Simulation summary

compound & symmetry & method & result \\
\hline
La9ThAl2N5 & P4/mmm & DFT-PBEsol & bulk elastic modulus 83 GPa \\
Y5PS4 & I4/m & DFT-r2SCAN & ε′(633 nm) -4.5; imaginary part of the dielectric function at 633 nm 1.5 \\
Zr3TiIn2 & Cmmm & DFT-r2SCAN & magnetization M 0.00 μB per atom \\
In3GaAs3Sb & Cm & DFT-r2SCAN & ΔEf -0.32 eV per atom \\
phosphoryl nitride & Cc & DFT-r2SCAN & volume per atom 12.5 Å³ per atom \\
Li2OsO4 & P-1 & DFT-r2SCAN & valence-band separation Ev1 − Ev2 within the VBM spin channel 0.09 eV \\
CrRh2Sn & I4/mmm & TM & density of states within about 0.4 eV of the Fermi energy 0.528 states/eV per atom; maximum site-projected spin moment 2.856 μ_B \\
Ta5Au & Cmmm & DFT-HSE06 & volume per atom 17.8 Å³ per atom \\